Computed values

Within r2SCAN shifted to the HSE06 gap, La2Nb3O8S2 (Pnnm) is found to have a calculated onset above band gap of 0.85 eV, an onset of direct absorption at 10 per μm of 2.78 eV, a direct absorption at 589 nm of 0.52 per μm and an efficiency of an ideal solar cell 0.5 μm thick by direct absorption of 15.2 %. Within r2SCAN+U shifted to the HSE06 gap, AmBiFeMnO6 (P21) is found to have a calculated onset above band gap of 0.97 eV, an onset of direct absorption at 10 per μm of 2.24 eV, a direct absorption at 589 nm of 0.00 per μm and an efficiency of an ideal solar cell 0.5 μm thick by direct absorption of 8.4 %. Ag3Br4H (P21) was studied in r2SCAN+rVV10 shifted to the HSE06 gap, where its calculated onset above band gap equals 0.45 eV, its onset of direct absorption at 10 per μm equals 4.06 eV, its direct absorption at 589 nm equals 0.00 per μm and its efficiency of an ideal solar cell 0.5 μm thick by direct absorption equals 7.5 %. Within r2SCAN+U shifted to the HSE06 gap, MgMn3O12Y4 (P-1) is found to have a calculated onset above band gap of 0.26 eV, an onset of direct absorption at 10 per μm of 2.26 eV, a direct absorption at 589 nm of 8.6 per μm and an efficiency of an ideal solar cell 0.5 μm thick by direct absorption of 20.3 %. Cs3InP2 (P-1) was studied in r2SCAN+rVV10 shifted to the HSE06 gap, where its calculated onset above band gap equals 0.27 eV, its onset of direct absorption at 10 per μm equals 2.36 eV, its direct absorption at 589 nm equals 6.2 per μm and its efficiency of an ideal solar cell 0.5 μm thick by direct absorption equals 26.3 %. Within r2SCAN shifted to the HSE06 gap, CuS2SeSrY (Cmcm) is found to have a calculated onset above band gap of 0.73 eV, an onset of direct absorption at 10 per μm of 3.86 eV, a direct absorption at 589 nm of 0.00 per μm and an efficiency of an ideal solar cell 0.5 μm thick by direct absorption of 6.5 %. C9H13CuN4S4 (P-1) was studied in r2SCAN+rVV10 shifted to the HSE06 gap, where its calculated onset above band gap equals 0.05 eV and its efficiency of an ideal solar cell 0.5 μm thick by direct absorption equals 24.0 %. beta-AgBiSe2 was studied in r2SCAN shifted to the HSE06 gap + spin-orbit coupling, where its calculated onset above band gap equals 0.55 eV, its onset of direct absorption at 10 per μm equals 1.34 eV, its direct absorption at 589 nm equals 80 per μm and its efficiency of an ideal solar cell 0.5 μm thick by direct absorption equals 8.6 %. Ba4ErO12Ru3 (Cm) was studied in r2SCAN shifted to the HSE06 gap (remark: 4f levels left out), where its calculated onset above band gap equals 0.12 eV and its onset of direct absorption at 10 per μm equals 1.80 eV. Within r2SCAN+rVV10 shifted to the HSE06 gap, BaBrO4Tc (C2/m) is found to have a calculated onset above band gap of 0.19 eV, an onset of direct absorption at 10 per μm of 2.73 eV, a direct absorption at 589 nm of 0.00 per μm and an efficiency of an ideal solar cell 0.5 μm thick by direct absorption of 12.2 %. Within r2SCAN+rVV10 shifted to the HSE06 gap, K4PoSe (P4/mmm) is found to have a calculated onset above band gap of 0.16 eV, an onset of direct absorption at 10 per μm of 3.44 eV, a direct absorption at 589 nm of 0.00 per μm and an efficiency of an ideal solar cell 0.5 μm thick by direct absorption of 10.8 %. I6Li2Te (R-3) was studied in r2SCAN shifted to the HSE06 gap + spin-orbit coupling, where its calculated onset above band gap equals 0.06 eV, its onset of direct absorption at 10 per μm equals 2.26 eV, its direct absorption at 589 nm equals 0.00 per μm and its efficiency of an ideal solar cell 0.5 μm thick by direct absorption equals 19.0 %. Within r2SCAN shifted to the HSE06 gap, CsCuS3Zr (Cmcm) is found to have a calculated onset above band gap of 0.03 eV, an onset of direct absorption at 10 per μm of 2.63 eV, a direct absorption at 589 nm of 1.9 per μm and an efficiency of an ideal solar cell 0.5 μm thick by direct absorption of 28.2 %. BiBr6Na2Tl (R3) was studied in r2SCAN shifted to the HSE06 gap + spin-orbit coupling, where its calculated onset above band gap equals 0.03 eV, its onset of direct absorption at 10 per μm equals 3.00 eV, its direct absorption at 589 nm equals 0.00 per μm and its efficiency of an ideal solar cell 0.5 μm thick by direct absorption equals 10.2 %. AgScGeS3 (Pnma) was studied in r2SCAN shifted to the HSE06 gap, where its calculated onset above band gap equals 0.39 eV, its onset of direct absorption at 10 per μm equals 2.37 eV, its direct absorption at 589 nm equals 1.3 per μm and its efficiency of an ideal solar cell 0.5 μm thick by direct absorption equals 19.4 %. Within r2SCAN+rVV10 shifted to the HSE06 gap, HfPu2Se6Tl2 (C2/m) is found to have a calculated onset above band gap of 0.71 eV, a direct absorption at 589 nm of 0.15 per μm and an efficiency of an ideal solar cell 0.5 μm thick by direct absorption of 11.3 %. As4Ba4Sn (P42/nmc) was studied in r2SCAN+rVV10 shifted to the HSE06 gap, where its calculated onset above band gap equals 0.42 eV, its onset of direct absorption at 10 per μm equals 1.80 eV, its direct absorption at 589 nm equals 14 per μm and its efficiency of an ideal solar cell 0.5 μm thick by direct absorption equals 19.8 %. O2Sc2Te (I4/mmm) was studied in r2SCAN shifted to the HSE06 gap, where its calculated onset above band gap equals 1.97 eV, its onset of direct absorption at 10 per μm equals 2.65 eV, its direct absorption at 589 nm equals 0.00 per μm and its efficiency of an ideal solar cell 0.5 μm thick by direct absorption equals 1.3 %. Within r2SCAN+rVV10 shifted to the HSE06 gap, AgS2Sb (P21/m) is found to have a calculated onset above band gap of 0.37 eV, an onset of direct absorption at 10 per μm of 2.26 eV, a direct absorption at 589 nm of 6.9 per μm and an efficiency of an ideal solar cell 0.5 μm thick by direct absorption of 20.7 %. C6H6N2OS2 (P21) was studied in r2SCAN+rVV10 shifted to the HSE06 gap, where its calculated onset above band gap equals 0.03 eV, its direct absorption at 589 nm equals 0.00 per μm and its efficiency of an ideal solar cell 0.5 μm thick by direct absorption equals 8.1 %. AlBaGeH (P3m1) was studied in r2SCAN shifted to the HSE06 gap, where its calculated onset above band gap equals 0.43 eV, its onset of direct absorption at 10 per μm equals 1.85 eV, its direct absorption at 589 nm equals 18 per μm and its efficiency of an ideal solar cell 0.5 μm thick by direct absorption equals 20.2 %. Rb2TcI4Br2 (I4/mmm) was studied in r2SCAN+rVV10 shifted to the HSE06 gap, where its calculated onset above band gap equals 0.34 eV, its onset of direct absorption at 10 per μm equals 2.31 eV, its direct absorption at 589 nm equals 0.41 per μm and its efficiency of an ideal solar cell 0.5 μm thick by direct absorption equals 16.5 %. Br6MnTlV (C2) was studied in r2SCAN+U+rVV10 shifted to the HSE06 gap, where its calculated onset above band gap equals 0.16 eV, its onset of direct absorption at 10 per μm equals 3.94 eV, its direct absorption at 589 nm equals 3.5 per μm and its efficiency of an ideal solar cell 0.5 μm thick by direct absorption equals 21.7 %. Br8K2TlW (P-1) was studied in r2SCAN+U+rVV10 shifted to the HSE06 gap, where its calculated onset above band gap equals 0.12 eV, its direct absorption at 589 nm equals 12 per μm and its efficiency of an ideal solar cell 0.5 μm thick by direct absorption equals 19.0 %. Within r2SCAN shifted to the HSE06 gap, K3CmO3 (Imma) is found to have a calculated onset above band gap of 0.19 eV, a direct absorption at 589 nm of 0.96 per μm and an efficiency of an ideal solar cell 0.5 μm thick by direct absorption of 16.1 %. Within r2SCAN+rVV10 shifted to the HSE06 gap, AuRbSe2 (Cmcm) is found to have a calculated onset above band gap of 0.56 eV, an onset of direct absorption at 10 per μm of 2.76 eV, a direct absorption at 589 nm of 0.83 per μm and an efficiency of an ideal solar cell 0.5 μm thick by direct absorption of 16.6 %. BaEuCu2S2F2 (P4mm) was studied in r2SCAN shifted to the HSE06 gap, where its calculated onset above band gap equals 0.16 eV, its onset of direct absorption at 10 per μm equals 3.20 eV, its direct absorption at 589 nm equals 0.00 per μm and its efficiency of an ideal solar cell 0.5 μm thick by direct absorption equals 12.2 %. Bi4Pb7Se13 (C2/m) was studied in r2SCAN shifted to the HSE06 gap + spin-orbit coupling, where its calculated onset above band gap equals 0.25 eV, its onset of direct absorption at 10 per μm equals 1.26 eV, its direct absorption at 589 nm equals 48 per μm and its efficiency of an ideal solar cell 0.5 μm thick by direct absorption equals 7.3 %. KMgSbTe3 (P21/m) was studied in r2SCAN+rVV10 shifted to the HSE06 gap, where its calculated onset above band gap equals 0.34 eV, its onset of direct absorption at 10 per μm equals 2.03 eV and its efficiency of an ideal solar cell 0.5 μm thick by direct absorption equals 20.4 %. La3NS3 (Pnma) was studied in r2SCAN shifted to the HSE06 gap, where its calculated onset above band gap equals 0.63 eV, its onset of direct absorption at 10 per μm equals 3.34 eV, its direct absorption at 589 nm equals 0.00 per μm and its efficiency of an ideal solar cell 0.5 μm thick by direct absorption equals 6.7 %. TlAg2AsS4 (I222) was studied in r2SCAN shifted to the HSE06 gap, where its calculated onset above band gap equals 0.80 eV, its onset of direct absorption at 10 per μm equals 2.97 eV, its direct absorption at 589 nm equals 0.061 per μm and its efficiency of an ideal solar cell 0.5 μm thick by direct absorption equals 9.0 %. AlInTe3 (P21/c) was studied in r2SCAN+rVV10 shifted to the HSE06 gap, where its calculated onset above band gap equals 0.49 eV, its onset of direct absorption at 10 per μm equals 2.14 eV, its direct absorption at 589 nm equals 8.7 per μm and its efficiency of an ideal solar cell 0.5 μm thick by direct absorption equals 20.3 %.